formula  space group  case  functional  remark  result
a-HfO2–crystalline Nb3TaC4 interface, with 7 O/nm² at the interface  -  -  r2SCAN with HSE06 band edges  a learned potential made the glass; doubtful  hole barrier 3.802 eV
FeCoIr6  P4/mmm  -  r2SCAN + SOC  -  magnetic anisotropy constant 1.71 MJ/m³; magnetic anisotropy energy 0.58 meV per magnetic atom
Rb4CoBr6  Cc  -  r2SCAN+U+rVV10  -  field gradient Vzz (Co) 2.66 ×10²¹ V/m²; field gradient's asymmetry (Co) 0.90; quadrupole coupling size (Co) 27.0 MHz; highest NQR line (Co) 5.28 MHz
C22H22Ag2N8O6S2  P-1  -  HSE  -  computed least direct gap 3.76 eV; computed band gap with spin-orbit coupling 3.74 eV
Mn2ZnC  P6_3/mmc  -  r²SCAN  -  plasma frequency 3.36 eV; rms Fermi velocity 3.72 ×10⁵ m/s; resistivity times mean free path 17.5 ×10⁻¹⁶ Ω m²; lowest plasma frequency 2.40 eV; highest plasma frequency 3.75 eV; resistivity times mean free path along best axis 14.7 ×10⁻¹⁶ Ω m²
Cu3VTe3Se  R3m  evaluated at temperature T = 600 K  r²SCAN  -  median free path (heat carriers) 43 nm; median speed (heat carriers) 1.7 km/s; median lifetime (heat carriers) 22 ps
Be2AlNbN4  I-42m  -  r2SCAN+rVV10  -  net magnetic moment 0.00 μB per atom
SrRu2SiP  I4mm  V_Sr× defect, 25-atom supercell, elemental reference states  MACE-MPA-0 (machine-learned potential)  -  formation energy 3.49 eV
BaMgIn3  I-4m2  -  mBEEF  -  formation energy -0.49 eV per atom
glassy As26Sb40Se34  -  -  r2SCAN with HSE06's shift  a learned potential made the glass; this method failed a lab check: Tauc gap, between like materials  computed Tauc gap 0.728 eV
MgTa2O6  P42/mnm  -  r2SCAN, corrected for spin-orbit coupling  -  formation energy -3.13 eV per atom
Y2RuAu  P4/mmm  -  r²SCAN  -  permittivity at 633 nm (ε1) -1.4; permittivity at 633 nm (ε2) 14
Y3Ag3SbS8  R-3m  -  r²SCAN  -  permittivity at 633 nm (ε1) 8.2; permittivity at 633 nm (ε2) 0.31
Zr2V3Al  R-3m  -  r²SCAN  -  states at the Fermi level 0.96 per eV per atom
BaSrReN3  P6_3/mmc  -  r2SCAN + SOC  -  valence spin splitting 0.00 meV; valence spin splitting coefficient α 0.00 eV Å; conduction spin splitting 0.00 meV; conduction spin splitting coefficient α 0.00 eV Å
C5H16ClN2O4PPd  P-1  -  r2SCAN+rVV10  -  distance to the next valence band 0.49 eV
AgBiW2O8  I-4  -  r²SCAN  signs depend on the cell's orientation  piezoelectric stress coefficient (e14) -0.36 C/m²; piezoelectric stress coefficient (e15) -0.26 C/m²; piezoelectric stress coefficient (e31) 0.77 C/m²; piezoelectric stress coefficient (e36) 0.36 C/m²
Cs2Co3S4  C2/m  K substituting for Cs, 1 in 8  r2SCAN+rVV10  -  net spin moment of the cell 36 μB; largest spin moment on one atom 2.498 μB
Ta4V9  R-3m  -  r²SCAN  -  shear modulus 50 GPa; Young's modulus 139 GPa
Li2(OH)At  Pnma  -  r²SCAN  -  energy above hull 0.0 meV/atom; density 3.96 g/cm³; formation energy with spin-orbit coupling -1.431 eV/atom
Sn2Sb2O4ICl  Amm2  -  r²SCAN  doubtful: the result may have an error that comes from the set-up or the analysis  mean electron effective mass 0.39 electron masses
CsCeSiSe4  P212121  -  HSE  -  computed least direct gap 3.23 eV
TiSi(111) film on Si(001) substrate, W on the Ti site at the interface  -  impurity sheet density 1.12×10¹⁴ cm⁻²  HSE  an idealized interface; the same calculation in r2SCAN failed its lab check  electron barrier 0.44 eV; hole barrier 0.71 eV
SnO/In2Se3-tet bilayer  -  -  HSE06 with r2SCAN's spin-orbit shift  -  computed lower sheet's gap 1.50 eV; computed upper sheet's gap 3.96 eV
SrPdAuGa2  P4/nmm  -  r²SCAN  -  resistivity times mean free path along worst axis 31.7 ×10⁻¹⁶ Ω m²
BaTa(PO4)2  C2/m  -  r²SCAN  -  bulk over shear modulus 2.08; longitudinal sound speed 4.75 km/s; transverse sound speed 2.57 km/s; mean sound speed 2.86 km/s; Debye temperature 349 K; minimum lattice thermal conductivity 0.92 W/(m K)
NaMgVCl6  P-31c  -  r2SCAN+U  -  mean Bader charge (Na) 0.90 e; mean Bader charge (Mg) 1.74 e; mean Bader charge (V) 1.80 e; mean Bader charge (Cl) -0.74 e
Ca2Sn3  P4/mbm  -  r²SCAN  -  states at the Fermi level 0.42 per eV per atom
(010) UCuO4 surface  P2_1/c  9.9 Å thick layer  GGA-PBEsol  -  work function 6.19 eV
teepleite (Na2[B(OH)4]Cl)  -  conduction-band electrons  r2SCAN + SOC  -  highest power factor over relaxation time (300 K) 2.9 ×10¹⁰ W/(m K² s); highest power factor over relaxation time (600 K) 8.1 ×10¹⁰ W/(m K² s); highest power factor over relaxation time (900 K) 15 ×10¹⁰ W/(m K² s)
mazorite (tribasic barium phosphate)  -  La_Ba defect, 3a (0, 0, 0)  HSE  -  transition level above valence band (+1/-1) 5.96 eV; transition level below conduction band (+1/-1) 1.04 eV; transition level above valence band (-1/-3) 6.01 eV; transition level below conduction band (-1/-3) 0.99 eV
Mg2Ag5Zn  Pbam  -  r²SCAN  -  states at the Fermi level per eV per atom of its element (Ag 4d) 0.033; states at the Fermi level per eV per atom of its element (Zn 3d) 0.005